Computed values

We ran r²SCAN on Ga₃BN₂P₂ (Pm) and found that its volume of the unit cell is 108.8 Å³, its number of formula units Z is 1 and its volume per atom is 13.60 Å³. We ran revTPSS on mixed-valence perovskite CsAuBr₃ and found that its unit cell volume is 700.2 Å³ and its number of atoms in the cell is 20. When SnB12H12 (C2/c) is calculated with r²SCAN, the unit cell volume is 985.0 Å³, the number of atoms in the cell is 100 and the volume per atom is 9.850 Å³. When Pb₃Zr₂TiO₉ (Amm2) is calculated with r²SCAN, the unit-cell volume (30 atoms) is 418.6 Å³. We ran r²SCAN on Sc₈P₄SeS₃ (Fmm2) and found that its unit cell volume is 1192 Å³ and its number of atoms in the cell is 64. We ran PBEsol on Hf3NbNi2 (Fmm2) and found that its unit cell volume (Z = 4) is 400.1 Å³. When CSe₂ (Pbcn) is calculated with r2SCAN+D3(BJ), the cell volume V (Z = 4) is 356.4 Å³. We ran r²SCAN on Zr3B4C (P63/mmc) and found that its cell volume V (16 atoms) is 175.8 Å³. We ran PBEsol on MnP-type PdSi and found that its volume of the unit cell is 116.2 Å³ and its number of atoms in the cell is 8. We ran PBEsol on InGaPSb (P3m1) and found that its unit-cell volume is 107.9 Å³ and its number of formula units Z is 1. When LiNi₃Cl₈ (C2/m) is calculated with r2SCAN+U+rVV10, the unit cell volume is 470.9 Å³, the number of formula units Z is 2 and the volume per atom is 19.62 Å³. When Y₂PtCu (Amm2) is calculated with r²SCAN, the unit cell volume is 175.2 Å³ and the number of formula units Z is 2. We ran HSE06 on stannite-type Cu₂CdGeTe₄ and found that its unit cell volume (16 atoms) is 462.3 Å³. We ran PBE+U on NaLi₃Fe₄O₈ (P-1) and found that its unit-cell volume is 157.6 Å³ and its number of atoms in the cell is 16. We ran PBEsol on La₂CdAs₄ (P-4m2) and found that its cell volume V is 171.1 Å³, its number of formula units Z is 1 and its volume per atom is 24.44 Å³. We ran PBEsol on LiNaPb₂Br₆ (R3) and found that its cell volume V (hexagonal axes) is 921.0 Å³ and its number of atoms in the cell is 30.